Simulation summary

Formula	Space group	Case	Functional	Work function [eV]
Nb2ZrC2	-	(100)-oriented film, roughly 10 angstroms thick, using the ordered phase's crystallographic axes, outermost carbon atoms replaced by boron	HSE06	3.99
InScY14(001) slab	P4/mmm	Y2ScIn termination above 4 Y	r²SCAN	2.86
Cu2SiTe3(021) slab	Cc	a half layer of Te termination above Cu, Te and Cu	r²SCAN+rVV10	4.84
Pt3Cr3Ti2(112) slab	Pmmm	-	r²SCAN	4.57